DFT results

Compound; Symmetry; Case; Method; Remark; Result
Mn2InGa2; Cmmm; -; BEEF-vdW; not the ground state; formation energy per atom 0.09 eV/atom
Ru2Si on AlP(001); -; -; r2SCAN with HSE06 band edges; "this method failed a lab check: a barrier's change between two contacts on one III–V crystal; this method failed a lab check: a barrier's change between two nitrides or other such compounds on Si or Ge"; "n-SBH 0.696 eV; p-SBH 1.56 eV"
tetragonal GaAg5Br8; I-4m2, tetragonal; -; r2SCAN+rVV10; -; "occupation n_4d per Ag atom 9.9; band center ε_4d − E_VBM of occupied Ag states -2.71 eV; occupation n_4s per Ga atom 1.0; band center ε_4s − E_VBM of occupied Ga states -8.43 eV; occupation n_4p per Ga atom 1.6; occupation n_4p per Br atom 5.4"
silicon strontium oxide glass (Si0.93Sr0.07O1.93); -; -; r2SCAN+rVV10; "a learned potential made the glass; the cells have voids; this method failed its lab check; its conductivities tend to be low"; "Allen-Feldman thermal conductivity at 100 K 0.429 W m-1 K-1; Allen-Feldman thermal conductivity at 150 K 0.595 W m-1 K-1; Allen-Feldman thermal conductivity at 200 K 0.711 W m-1 K-1; Allen-Feldman thermal conductivity at 250 K 0.795 W m-1 K-1; Allen-Feldman thermal conductivity at 400 K 0.948 W m-1 K-1; Allen-Feldman thermal conductivity at 500 K 1.00 W m-1 K-1"
monoclinic RuY3Ca; C2/m, monoclinic; -; DFT (r2SCAN); -; "saturation magnetic polarisation Js 0.062 T; P(EF) 15 %"
orthorhombic PdK2S2; Immm, orthorhombic; -; DFT (r2SCAN); -; "occupation n_3p per K atom 6.0; band center ε_3p − E_VBM of occupied K states -13.82 eV; occupation n_4d per Pd atom 9.0; band center ε_4d − E_VBM of occupied Pd states -2.39 eV; occupation n_3p per S atom 4.9; band center ε_3p − E_VBM of occupied S states -2.28 eV"
hexagonal Sr3Ba3As4P2; P-62m, hexagonal; free holes; r2SCAN with spin–orbit coupling; The undoped crystal's own electrons and holes change the coefficient by 10 μV/K or more up to 10¹⁸ per cm³ at 600 K and up to 10¹⁹ at 900 K, and the second set's often at heavier doping and lower temperature too. Those values, of which some even have their sign reversed, hang on the gap, and on giving electrons and holes the same relaxation time. r2SCAN usually makes a gap too narrow. HSE06 gives these bands a gap of 0.87 eV; "(PF/τ)_max (300 K) 4.3 ×10¹⁰ W/(m K² s); (PF/τ)_max (600 K) 12 ×10¹⁰ W/(m K² s); (PF/τ)_max (900 K) 16 ×10¹⁰ W/(m K² s)"
tetragonal OsRb2Br5Cl; I4mm, tetragonal; -; r2SCAN+rVV10; -; "occupation n_4p per Rb atom 6.0; band center ε_4p − E_VBM of occupied Rb states -10.42 eV; occupation n_5d per Os atom 6.2; band center ε_5d − E_VBM of occupied Os states -3.42 eV; occupation n_4p per Br atom 5.4; band center ε_4p − E_VBM of occupied Br states -2.80 eV"
BaAg2SnSe2S2; C2; -; r2SCAN+rVV10; -; "closest Sn–S contact distance 2.41 Å; closest Ag–S contact distance 2.47 Å; closest Sn–Se contact distance 2.53 Å; closest Ba–S contact distance 3.33 Å"
tetragonal NiTiSi2; P4/nmm, tetragonal; -; DFT (PBEsol); -; "electronic density of states near the Fermi level (within about 0.2 eV) 0.709 states/eV per atom; Hill shear modulus 99.24 GPa; isotropic Young's modulus in the Voigt–Reuss–Hill (VRH) scheme 243.6 GPa; elastic constant C11 268.0 GPa; elastic constant C12 116.7 GPa; elastic constant C13 91.55 GPa"
cubic Ga2Sc6CO; Fm-3m, cubic; -; DFT (r2SCAN); -; "CIELAB lightness L* 76; color coordinate a* 2; colour coordinate b* -1; CIELAB chroma 2"
NbRuAl2; P4/mmm; Cd substituting for Al, 12.5% Cd; DFT (r2SCAN); -; "lattice parameter a 3.013 Å; c-axis length 6.762 Å; mean distance between the dopant and its 13 nearest neighbours 2.885 Å; change in average atomic volume 2.415 %"
orthorhombic Ti2GeSi; Amm2, orthorhombic; -; DFT (r2SCAN); -; K0 145 GPa
tetragonal Ru3MoTi4; P4/mmm, tetragonal; -; DFT (r2SCAN); -; formation energy per atom -0.64 eV/atom
monoclinic Ba2AgP2O8; P21/c, monoclinic; -; DFT (r2SCAN); -; formation energy per atom -2.50 eV/atom
GaAl2BAs4; P3m1; -; PET-OMAD-S (machine-learned potential); -; volume per atom 20.5 Å^3/atom